Simulation summary

crystal	space group	system	functional	hole deformation potential [eV]
Cu3AgP8	P1	temperature: 600, bands: hse06, carriers: holes, doping: 19	strained cells' levels (r²SCAN, without spin-orbit coupling)	2.8
AgCuMgGeTe₄	#82	temperature: 900, bands: hse06, carriers: holes, doping: 19	strained cells' levels (r²SCAN, without spin-orbit coupling)	1.6
wurtzite-kesterite Ag₂ZnSiS₄	-	-	strained cells' levels (r²SCAN, without spin-orbit coupling)	2.0
ZrOTe	#129	-	strained cells' levels (r²SCAN, without spin-orbit coupling)	5.9